Calculated properties

CaGaSn (P63/mmc); HSE06 with spin–orbit coupling; σ/τ (undoped, 300 K): 65 ×10¹⁸ per Ω m s; σ/τ (undoped, 600 K): 67 ×10¹⁸ per Ω m s; σ/τ (undoped, 900 K): 69 ×10¹⁸ per Ω m s
Mn5(SO3)2(SO4)(OH)4·2H2O (P21/m); r2SCAN+U; electron band mass: 0.85 mₑ
C5H5NS (P21/c, monoclinic); r2SCAN+rVV10; nitrogen electric field gradient (Vzz): 2.80 ×10²¹ V/m²; N-site field-gradient asymmetry parameter: 0.88; magnitude of e²qQ/h at the N site: 1.38 MHz; maximum nitrogen nuclear quadrupole resonance (NQR) frequency: 1.34 MHz; sulfur electric field gradient (Vzz): 18.7 ×10²¹ V/m²; S-site field-gradient asymmetry parameter: 0.73
La2Ni4InAl (P-3m1); r2SCAN; density of electronic states at εF: 0.68 per eV per atom
Sc2Rh3Si (P63/mmc); r2SCAN; scandium electric field gradient (Vzz): 0.87 ×10²¹ V/m²; Sc-site field-gradient asymmetry parameter: 0.00; magnitude of e²qQ/h at the Sc site: 4.64 MHz; maximum scandium nuclear quadrupole resonance (NQR) frequency: 0.994 MHz; rhodium electric field gradient (Vzz): -10.5 ×10²¹ V/m²; Rh-site field-gradient asymmetry parameter: 0.86
Nb5Mo (P4/mmm), +5.4% shear strain between [001] and [110]; AM05; density of electronic states g(E) within roughly 0.2 eV on either side of the Fermi level: 1.186 states/eV per atom
MoN2F4 (P-1, triclinic), ε_[100] = -1.6%, uniaxial; HISS; maximum site-projected spin moment: 1.236 μ_B
LaZn3 (Cmcm); r2SCAN; formation energy from the elements: -0.36 eV atom⁻¹